First-principles data

PET-MAD-S 1.6 (machine-learned potential) gives In2GaAlP4 in P3m1 a volume of the conventional unit cell of 184.1 Å³, a number of formula units Z of 1 and a volume per atom of 23.01 Å³.
DFT-r2SCAN gives LiMn6Sn6 in P6/mmm a volume of the conventional unit cell of 252.2 Å³, a number of formula units Z of 1 and a volume per atom of 19.40 Å³.
DFT-r2SCAN gives ScGeNbO6 in P-1 a volume of the conventional unit cell (18 atoms) of 193.5 Å³ and a volume per atom of 10.75 Å³.
DFT-PBEsol predicts that Ru6Co6CuNi3 in Fmm2 has a volume of the conventional unit cell (Z = 4) of 745.5 Å³ and a volume per atom of 11.65 Å³.
DFT-r2SCAN gives BaCu5S4 in Cm a volume of the conventional unit cell of 359.4 Å³, a number of formula units Z of 2 and a volume per atom of 17.97 Å³.
r2SCAN+U predicts that Cu6CrO8 in C2/m has a volume of the conventional unit cell of 303.6 Å³ and a number of atoms in the cell of 30.
r2SCAN+rVV10 gives K3Tl5Br8 in R-3m a volume of the conventional unit cell (hexagonal axes) of 1713 Å³, a number of formula units Z of 3 and a volume per atom of 35.68 Å³.
DFT-r2SCAN predicts that YFe2Al in Pmma has a volume of the conventional unit cell of 138.8 Å³ and a number of atoms in the cell of 8.
DFT (LDA) predicts that Au5Cu in P-62m has a volume of the conventional unit cell (6 atoms) of 95.12 Å³.
DFT-HSE06 gives GePb2Te3 in P-3m1 a volume of the conventional unit cell of 190.5 Å³ and a number of atoms in the cell of 6.
DFT-r2SCAN gives Pd2Pt3Cu4 in C2/m a volume of the conventional unit cell of 245.3 Å³, a number of formula units Z of 2 and a volume per atom of 13.63 Å³.
DFT-PBE predicts that LiSrLaHf3O9 in P3m1 has a volume of the conventional unit cell of 211.3 Å³ and a number of atoms in the cell of 15.
DFT-PBEsol predicts that Hf2ZrO6 in P-3m1 has a volume of the conventional unit cell (9 atoms) of 95.78 Å³.
DFT-PBEsol predicts that SrCaSn2O6 in Imm2 has a volume of the conventional unit cell of 258.8 Å³, a number of formula units Z of 2 and a volume per atom of 12.94 Å³.
DFT-r2SCAN gives NaSbO2 in Pbca a volume of the conventional unit cell of 587.5 Å³ and a number of atoms in the cell of 32.
DFT-PBEsol predicts that TlAlF4 in P4/mmm has a volume of the conventional unit cell of 83.78 Å³ and a number of formula units Z of 1.
DFT-r2SCAN gives Pb2STe in Pmm2 a volume of the conventional unit cell (4 atoms) of 127.7 Å³.
PBEsol+D3(BJ) gives BiSbSe3 in R3m a volume of the conventional unit cell (hexagonal axes) of 398.9 Å³, a number of formula units Z of 3 and a volume per atom of 26.59 Å³.
GFN1-xTB (tight binding) predicts that ZrTi3O8 in Cm has a volume of the conventional unit cell of 272.1 Å³, a number of formula units Z of 2 and a volume per atom of 11.34 Å³.
DFT-PBEsol predicts that CoPt in Pm-3m has a volume of the conventional unit cell (Z = 1) of 26.13 Å³.
Stillinger-Weber (force field) gives Zn3SeTe2 in P3m1 a volume of the conventional unit cell of 317.7 Å³ and a number of formula units Z of 2.
DFT-r2SCAN predicts that CaPdAl4 in Cmcm has a volume of the conventional unit cell of 447.8 Å³ and a number of formula units Z of 4.
optPBE-vdW predicts that PtTiCuAl in P42/mmc has a volume of the conventional unit cell (8 atoms) of 116.9 Å³.
LAK predicts that GeSb in Fm-3m has a volume of the conventional unit cell (8 atoms) of 204.7 Å³.
DFT-HSE06 gives MgLu2TiO6 in P2_1/c a volume of the conventional unit cell of 219.2 Å³ and a number of formula units Z of 2.
vdW-DF gives NaGa4 in I4/mmm a volume of the conventional unit cell (10 atoms) of 230.0 Å³.
PET-OMAD-S (machine-learned potential) gives Au2InBS4 in I-4 a volume of the conventional unit cell of 309.6 Å³, a number of formula units Z of 2 and a volume per atom of 19.35 Å³.
DFT-r2SCAN predicts that LaGdV2O6 in P4/mmm (remark: not the ground state) has a volume of the conventional unit cell of 116.1 Å³ and a number of formula units Z of 1.
DFT-r2SCAN gives Au4Al in P213 a volume of the conventional unit cell of 339.6 Å³ and a number of atoms in the cell of 20.
r2SCAN+rVV10 predicts that C12H14N2NiO8 in P-1 has a volume of the conventional unit cell (74 atoms) of 656.4 Å³ and a volume per atom of 8.870 Å³.
r2SCAN+rVV10 predicts that PtBi3 in Im-3 has a volume of the conventional unit cell (32 atoms) of 956.8 Å³.
HISS predicts that CaScCu2Ga2 in P-3m1 has a volume of the conventional unit cell (Z = 1) of 113.1 Å³.